Calculated properties

Formula; Symmetry; System; Method; Result
PtTl2F6; P-3m1; -1.5% uniaxial strain along [1-100]; r2SCANh; "optical absorption threshold at 10 per micron 3.728 eV; reflectivity R(λ = 589 nm) 10.26 %; refractive index at a wavelength of 589 nm 1.943; k at 589 nm 0.000; refractive index at a wavelength of 193 nm 2.546; k at 193 nm 0.299"
K2Ru(SO4)2·6H2O; No. 14; -; r2SCAN; "3p-projected electron count per S site in the occupied bands 1.2; VBM-referenced center of mass of the occupied S 3p partial DOS -8.72 eV; 2p-projected electron count per O site in the occupied bands 4.9; VBM-referenced center of mass of the occupied O 2p partial DOS -6.14 eV"